Computed values

Ni6 Pb1 Ti1 (P4/mmm) by DFT (PBEsol) => unit cell volume 97.71 Å³, number of formula units Z 1, volume per atom 12.21 Å³
Ni3 Pt2 Ru1 (Amm2) by DFT (r2SCAN) => unit cell volume (12 atoms) 155.7 Å³
O2 Pt3 S4 (R3) by r2SCAN+D3(BJ) => unit cell volume (hexagonal axes) 431.9 Å³, number of formula units Z 3, volume per atom 16.00 Å³
C5 Nb2 Ta2 W1 (P3m1) by DFT (r2SCAN) => unit cell volume 112.9 Å³, number of formula units Z 1
Cd4 Cl1 I1 P6 (C2) by DFT (PBEsol) => unit cell volume 545.3 Å³, number of formula units Z 2
Ba1 Cd1 Cu1 Pd1 (F4̄3m) by SevenNet-0 (machine-learned potential) => unit cell volume 378.3 Å³, number of atoms in the cell 16
Ba3 Cu1 Pd1 (P2₁/m) by DFT (r2SCAN) => unit cell volume 364.4 Å³, number of atoms in the cell 10, volume per atom 36.44 Å³
LaGaTe2 (Pmc21) by PET-OMat-S (machine-learned potential) => unit cell volume (Z = 2) 238.8 Å³
Bi1 Mn2 S1 (C2/m) by SevenNet-l3i5 (machine-learned potential) => unit cell volume (8 atoms) 142.8 Å³, volume per atom 17.85 Å³
zinc-blende SiGe (F-43m) by DFT (PBE) => unit cell volume (8 atoms) 176.8 Å³
Al2 In3 P3 Sb2 (R3m) by DFT (PBEsol) => unit cell volume (hexagonal axes) 802.9 Å³, number of atoms in the cell 30, volume per atom 26.76 Å³
Ni2 Pd1 Pt1 Sn4 (P4mm) by vdW-DF2 => unit cell volume (Z = 1) 172.4 Å³, volume per atom 21.54 Å³